Computed values

DFT-HSE06 gives CaC2-type barium carbide a computed electronic band gap of 2.87 eV.
DD-r2SCANH with spin-orbit coupling gives CaGe7P10 (space group P1) a computed electronic band gap of 1.44 eV.